Calculated properties

LaNb2N4 in Cmcm was studied in r2SCAN meta-GGA, where its spectral extent of optical hyperbolicity equals 0.60 eV and its mean interband ε″ (800–2500 nm) equals 4.3.

body-centered cubic elemental thallium was studied in r2SCAN meta-GGA, where its C_abs/V of a small sphere in water (400–700 nm) equals 12 μm²/μm³ and its C_abs/V of a small sphere in water (700–1350 nm) equals 2.9 μm²/μm³.

Within DD-RSH-CAM, a F atom occupying a S lattice site (F(S)) in hexagonal digallium trisulfide (position 6a, x/a = 0.01, y/b = 0.67, z/c = 0.71) is found to have a (+1/-1) transition level above the valence band of 2.37 eV and a (+1/-1) transition level below the conduction band of 1.14 eV.

Within r2SCAN+rVV10, Zn3SbBr3 in Pm is found to have an enthalpy of formation of -0.62 eV per atom.

Within r2SCAN+rVV10 shifted to the HSE06 gap, Cs2MnZrS4 in Fddd is found to have a RI (long-wavelength limit) of 1.98, a high-frequency dielectric constant of 3.92, a real part of the complex refractive index at 589 nm of 2.05, a birefringence in the long-wavelength limit of 0.170, a birefringence (λ = 589 nm) of 0.201 and an Abbe number of 19.

Within r2SCAN meta-GGA, Ca13Ir2 in P-1 is found to have a bulk modulus K of 19 GPa.

Y8Ge3PSe3 in R-3m was studied in r2SCAN+rVV10, where its C_abs/V of a small sphere in water (400–700 nm) equals 16 μm²/μm³ and its C_abs/V of a small sphere in water (700–1350 nm) equals 7.2 μm²/μm³.

Li4CrPu3S8 in R-3m was studied in r2SCAN meta-GGA, where its effective density of states for holes at T = 300 K equals 2.3e+21 per cm³, its energy separation to the next valence band of the same spin equals 0.00 eV and its ΔE to VB top of opposite spin equals 1.58 eV.

Cu2ZrTeSe2 in C2/m was studied in r2SCAN meta-GGA, where its average volume per atom equals 22.2 A^3/atom.

Within r2SCAN+U, the (01-12) face of dolomite-type CaCo(CO3)2 (outermost layer half a plane of O, subsurface C, O, half a plane of O and CaCo) is found to have a site-projected magnetic moment of the outermost Co atoms of 2.59 μ_B.

Within Boltzmann equation in r2SCAN+rVV10, chalcopyrite zinc silicon diarsenide in I-42d (temperature: 900) is found to have a mean κ_lat at T = 900 K obtained by solving the phonon Boltzmann equation with r2SCAN force constants of 6.29 W/m·K, a lowest principal lattice thermal conductivity at 900 K from the phonon Boltzmann equation with r2SCAN force constants of 5.91 W/m·K, a κL anisotropy (max/min) at 900 K from the r²SCAN phonon BTE of 1.10 and an average phonon linewidth-to-frequency ratio at 900 K from the Boltzmann transport equation with r2SCAN of 2.04 %.

Within HSE06 hybrid DFT, a random alloy of Ba2Ta3.5Nb11.5O32 in R-3 is found to have a theoretical bandgap energy of 0.64 eV.

Within r2SCAN+rVV10, platinum ditelluride (PtTe2) in P-3m1 (at 300 kelvin) is found to have a phonon frequency below which 50% of the heat is carried of 61 cm⁻¹ and a phonon frequency below which 90% of the heat is carried of 101 cm⁻¹.

Rb2CuTaS4 in Fddd was studied in r2SCAN+rVV10, where its vibrational contribution to the free energy at 50 K equals 31 meV atom⁻¹, its vibrational contribution to the free energy at 100 K equals 25 meV atom⁻¹, its vibrational contribution to the free energy at 200 K equals 2 meV atom⁻¹, its vibrational contribution to the free energy at 298 K equals -32 meV atom⁻¹, its vibrational contribution to the free energy at 600 K equals -179 meV atom⁻¹ and its vibrational contribution to the free energy at 1000 K equals -431 meV atom⁻¹.

Rb3K2OsO6 in C2/m was studied in r2SCAN meta-GGA, where its electron density-of-states effective mass equals 4.3 mₑ, its 300 K effective density of conduction-band states NC equals 2.2e+20 per cm³, its separation between the lowest conduction band and the next one of the same spin equals 0.05 eV, its absolute energy difference between the majority- and minority-spin conduction band edges equals 0.21 eV, its mh equals 10 mₑ and its density-of-states mass md* for holes equals 9.7 mₑ.

Within r2SCAN+rVV10, CsNaTe in P4/nmm is found to have a Cs root mean square displacement (1D RMSD) at 0 K of 0.052 Å, a Na root mean square displacement (1D RMSD) at 0 K of 0.074 Å and a Te root mean square displacement (1D RMSD) at 0 K of 0.046 Å.

YMoN3 in Ama2 was studied in r2SCAN + spin-orbit coupling (remark: The undoped crystal's own electrons and holes change the coefficient by 10 μV/K or more up to 10¹⁸ per cm³ at 900 K, and the second set's often at heavier doping and lower temperature too. Those values hang on the gap, and on giving electrons and holes the same relaxation time. r2SCAN usually makes a gap too narrow. HSE06 gives these bands a gap of 1.98 eV), where its 600 K thermoelectric power (TEP) without doping equals -130 uV/K and its 900 K thermoelectric power (TEP) without doping equals -110 uV/K.

Within r2SCAN+rVV10, the F-43m InSb (110)/R-3c AlF3 (01-12) interface is found to have an ideal work of separation (W_sep) of 0.41 J/m^2, a shortest film–substrate distance of 2.25 Å and an interface dipole potential step ΔV of -1.21 eV.

Within r2SCAN+rVV10, La6SiSb2Te3 in C2/m is found to have a plasma frequency of 3.21 eV, a r.m.s. Fermi speed of 6.08 ×10⁵ m/s, a resistivity–mean free path product (ρλ) of 29.7 ×10⁻¹⁶ Ω m², a smallest principal plasma frequency of 3.09 eV, a Drude plasma energy (maximum over directions) of 3.35 eV and a ρ0λ along the best axis of 27.6 ×10⁻¹⁶ Ω m².

NiPt3Ge2 in Ibam was studied in r2SCAN meta-GGA, where its theoretical SOC-corrected band gap equals 0.00 eV.

melt-quenched amorphous Fe62B28Si10 was studied in r2SCAN meta-GGA (remark: a learned potential made the glass), where its harmonic specific heat at 500 K equals 0.570 J/(g K) and its harmonic specific heat at 600 K equals 0.583 J/(g K).

Within r2SCAN meta-GGA, the (010) face of lithium metaarsenate (LiAsO3) in C2/c (outermost layer Li, subsurface half a plane of O and Li) is found to have a surface formation energy of 0.45 J/m^2.

Within HSE06 hybrid DFT, GaB2N3 in Cmc2_1 is found to have a theoretical bandgap energy of 5.05 eV.

Bi2ZnPdO6 in R3 was studied in HSE06 + spin-orbit coupling, where its intrinsic conductivity per unit relaxation time (σ/τ) at T = 900 K equals 0.00033 ×10¹⁸ per Ω m s.

Cd on the Mg site (Cd(Mg)) in MgCdSi2P4 in I-4 (under the most favorable growth conditions for the defect) was studied in r2SCAN with HSE06 band edges, where its defect formation energy at mid-gap equals 0.04 eV.

Sr2PtAu3Ga4 in P-4m2 was studied in r2SCAN meta-GGA, where its nearest-neighbour Au–Ga distance equals 2.56 Å, its nearest-neighbour Pt–Ga distance equals 2.56 Å and its nearest-neighbour Sr–Au distance equals 3.40 Å.

C11H13BrN2O in P2_1 was studied in r2SCAN+rVV10, where its average volume per atom equals 9.6 A^3/atom.

Within HSE06 hybrid DFT, an Y atom occupying a La lattice site (Y(La)) (15-fold site) in La3AlO in Cmcm (substitution level 1/18) is found to have a DOS near EF (about ±0.4 eV) of 0.619 states/eV per atom.

Cu5AuZn2 in Pbam was studied in r2SCAN meta-GGA, where its density of states at the Fermi energy including spin-orbit interaction equals 0.26 per eV per atom.

Within r2SCAN with HSE06 band edges, O on F's site in BaZnPF in P4/nmm (in the growth that favours it most) is found to have a defect formation energy at mid-gap of 1.29 eV.

Within SCAN, MgHf2In in Fm-3m is found to have a DOS near EF (about ±0.2 eV) of 0.798 states/eV per atom and an average vF of 3.485 10⁵ m/s.

A F atom occupying an O lattice site (F(O)) in NbO(AsO4) in P4/n (Wyck. 2c, x/a = 0.25, y/b = 0.25, z/c = 0.73) was studied in r2SCAN with HSE06 band edges (remark: further charges may be stable), where its number of unpaired electrons per defect of charge +1 equals 0.00 and its number of unpaired electrons per defect of charge 0 equals 1.